Simulation summary

C10H12F6FeN4O6S2 (P-1) / r²SCAN+rVV10 / calculated bandgap energy: 1.29 eV
Mo2SeS3 (P3m1) / r²SCAN + spin-orbit coupling (remark: The undoped crystal's own electrons and holes change the coefficient by 10 μV/K or more up to 10¹⁹ per cm³ at 900 K, and the second set's often at heavier doping and lower temperature too. Those values hang on the gap, and on giving electrons and holes the same relaxation time. r2SCAN usually makes a gap too narrow. HSE06 gives these bands a gap of 1.16 eV) / equilibrium electron-hole pair density of the undoped crystal at 600 K: 4.3e+16 cm^-3 / equilibrium electron-hole pair density of the undoped crystal at 900 K: 1.1e+18 cm^-3
Ba2IrO5 (Pnma) / r²SCAN / net magnetic moment μ: 0.00 μ_B/atom
Pd3S2 (R32) / r²SCAN / average on-site harmonic force constant for palladium: 130 N/m / average on-site harmonic force constant for sulfur: 119 N/m
CaSn (Cmcm) / r²SCAN / Sn 5s PDOS per atom integrated over occupied states: 1.6 / occupied Sn 5s band center relative to the Fermi level: -7.47 eV / Sn 5p PDOS per atom integrated over occupied states: 3.6 / occupied Sn 5p band center relative to the Fermi level: -2.26 eV
Sm2Pd2Pb (P4/mbm) / r²SCAN / ρ (I ∥ a) at 300 K: 40 μΩ·cm / electrical resistivity along the c axis at 300 K: 24 μΩ·cm
Fe3Pt (P4/mbm) / r²SCAN / modulus of rigidity (G): 33 GPa / Young modulus: 94 GPa
PbCrF6 (R-3) / r²SCAN / ΔEf: -2.70 eV atom⁻¹